Calculated properties

BiLiTe2 (space group P3m1) by rev-vdW-DF2 → mass density 6.04 g cm⁻³, formation energy ΔEcp relative to the most competing phases 28 meV/atom
InRu2Zr (space group Fm-3m) by DFT-PBE → mass density 9.92 g cm⁻³, formation energy ΔEcp relative to the most competing phases 20 meV/atom, cohesive energy 5.86 eV/atom, N(EF) 1.09 per eV per atom
AgCl2K3 (space group P-3m1) by r²SCAN+rVV10 → mass density 2.49 g cm⁻³, formation energy ΔEcp relative to the most competing phases 110 meV/atom, cohesive energy 2.84 eV/atom
ClRe3S2Te2 (space group P-1) by r²SCAN+rVV10 → mass density 7.86 g cm⁻³, formation energy ΔEcp relative to the most competing phases 24 meV/atom, cohesive energy 5.05 eV/atom